DFT results

With r2SCAN, we obtain for AlTi3N (#63) a plasma frequency of 3.51 eV, a rms Fermi velocity of 3.45 ×10⁵ m/s, a resistivity times mean free path of 14.4 ×10⁻¹⁶ Ω m², a lowest plasma frequency of 1.78 eV, a highest plasma frequency of 5.11 eV and a resistivity times mean free path along best axis of 7.27 ×10⁻¹⁶ Ω m².
Calculations on Ti2YLiO6 (#146) (uniaxial strain ∥ [11-20]: +1%, transverse dimensions constant) with PBEsol0 yield a calculated smallest direct gap of 5.554 eV.
Calculations on SnGa3Cu4La2 (#115) with r2SCAN yield a permittivity at 633 nm (ε1) of -3.9 and a permittivity at 633 nm (ε2) of 16.
Calculations on Tl(0001)/ML WSSe (Se side down) with r2SCAN+rVV10 yield a unrelaxed work of separation of 0.420 J/m², a spacing of 3.27 Å, a work function of the contact of 3.54 eV and a change of vacuum level on adding the sheet of 1.01 eV.
Calculations on Ga3In2As2Sb3 (#44) with PBEsol (remark: without LO-TO splitting) yield a highest zone-center phonon of 228 cm⁻¹.
Calculations on UCe2Sr3N6 (#12) with r2SCAN yield a formation energy of -1.45 eV per atom.
With r2SCAN, we obtain for ZnBeO2 (I-42d) a bulk modulus of 183 GPa.
With r2SCAN, we obtain for Bi2Si3O9 (P63/m) (at 600 K) a cubic forces at classical thermal displacements percent of harmonic of 19, a four phonon percent of heat carrying phonons scattering of 19 and a tunnelling percent of conductivity of 29.
With r2SCAN, we obtain for silicon dioxide (#2) a hole mass (at 8° from a) of 9.9 m_e, a hole mass (at 8° from the normal to the ab plane) of 13 m_e and a hole mass (at 12° from b) of 46 m_e.
Calculations on rubidium metasilicate (#64) with r2SCAN yield a formation energy of -2.48 eV per atom. When Rb2SiO3 (phase not stated) is measured, the formation enthalpy is -352.8 kcal/mol (single crystal, 298 K).
Calculations on FeZr6N4 (Cmcm) with r2SCAN yield a states at the Fermi level of 0.38 per eV per atom.
Calculations on NiFeVSi (#216) with r2SCAN yield a reflectance (450 nm) of 53 %, a reflectance (550 nm) of 51 %, a reflectance (633 nm) of 48 % and a reflectance (650 nm) of 49 %.